First-principles data

Hg5At2 [C2/m, #12]; r²SCAN+rVV10; volume of the unit cell (Z = 2): 449.7 Å³